Simulation summary

1. Pd3Sc2Sn (space group P-3m1, No. 164): r²SCAN avg. Bader charge (Sc) 1.62 e, avg. Bader charge (Pd) -1.13 e, avg. Bader charge (Sn) 0.13 e
2. aluminium telluride (space group Cc, No. 9): r²SCAN+rVV10 avg. Bader charge (Al) 1.97 e, avg. Bader charge (Te) -1.31 e
3. Al4Ir5Nb (space group P4/mmm, No. 123): r²SCAN avg. Bader charge (Nb) 1.31 e, avg. Bader charge (Ir) -2.09 e, avg. Bader charge (Al) 2.29 e
4. Ba2C4N4O4 (space group P-1, No. 2): r²SCAN avg. Bader charge (Ba) 1.68 e, avg. Bader charge (C) 1.86 e, avg. Bader charge (O) -1.33 e, avg. Bader charge (N) -1.38 e
5. La2Pt2In (space group P4/mbm): r²SCAN avg. Bader charge (La) 1.52 e, avg. Bader charge (Pt) -1.41 e, avg. Bader charge (In) -0.23 e
6. YScPdAg (space group F-43m): r²SCAN avg. Bader charge (Y) 1.65 e, avg. Bader charge (Sc) 1.53 e, avg. Bader charge (Pd) -1.81 e, avg. Bader charge (Ag) -1.38 e
7. CoIn8Tm2 (space group P4/mmm, No. 123): r²SCAN avg. Bader charge (Tm) 1.38 e, avg. Bader charge (Co) -0.48 e, avg. Bader charge (In) -0.29 e
8. Po4ThTl4 (space group C2/m, No. 12): r²SCAN+rVV10 avg. Bader charge (Th) 1.91 e, avg. Bader charge (Tl) 0.35 e, avg. Bader charge (Po) -0.83 e